Calculated properties

Calculations on the (101) surface plane of Rb2TcCl2Br4 (space group I4/mmm, No. 139) (17.5 Å thick layer) with PBEsol yield a vacuum work function of 5.1 eV. With r2SCAN, we obtain for the (105) surface plane of SrNi2As2 (space group I4/mmm, No. 139) (spin-unpolarized) a vacuum work function of 3.2 eV. Calculations on the (105) surface of Fe2Co3 (space group I4/mmm) with r2SCAN yield a vacuum work function of 4.9 eV. Calculations on the (101) surface plane of CaPm2TlN (space group P4/mmm, No. 123) with r2SCAN+rVV10 yield a vacuum work function of 2.4 eV. Calculations on the (11-20) surface of ZnInF6 (space group R-3) (5.3 Å film) with mTASK yield a vacuum work function of 10.2 eV. With r2SCAN, we obtain for the (10-11) surface plane of MoPd4 (space group R-3m, No. 166) (4.7 Å thick layer) a vacuum work function of 4.8 eV. With r2SCAN+rVV10, we obtain for the (105) surface plane of BaCdSb2 (space group I4/mmm, No. 139) (terminated by half a layer of Sb, with Cd beneath) a vacuum work function of 3.5 eV. With mBEEF, we obtain for the (010) surface of NiTi (space group Pnma) (4.1 Å film) a vacuum work function of 4.3 eV. Calculations on the (10-10) surface plane of Ni5Si (space group P-62m, No. 189) (11.0 Å thick layer) with HSE06 yield a vacuum work function of 4.4 eV. Calculations on the (100) surface plane of gersdorffite-Pca21 (NiAsS) (11.2 Å thick layer) with HSE06 yield a vacuum work function of 5.3 eV. With r2SCAN+rVV10, we obtain for the (010) surface plane of Sc2HfN (space group Immm, No. 71) a vacuum work function of 3.0 eV. With r2SCAN, we obtain for the (201) surface plane of Tm2CdGe2 (space group P4/mbm, No. 127) a vacuum work function of 3.9 eV. Calculations on the (100) surface plane of Zr2CuSb3 (space group P-4m2, No. 115) (terminated by half a layer of ZrSb2, with ZrCuSb beneath) with r2SCAN yield a vacuum work function of 4.4 eV. Calculations on the (110) surface of CrMnAl2 (space group P4mm) (8.2 Å film) with optB86b-vdW yield a vacuum work function of 4.7 eV. Calculations on the (110) surface plane of Hf3ZnO (space group Cmcm, No. 63) (6.4 Å thick layer) with PBEsol yield a vacuum work function of 3.6 eV. With r2SCAN, we obtain for the (10-11) surface plane of Zr5Al3C (space group P63/mcm, No. 193) (terminated by half a layer of ZrAl, with ZrAl and ZrAl beneath) a vacuum work function of 3.6 eV.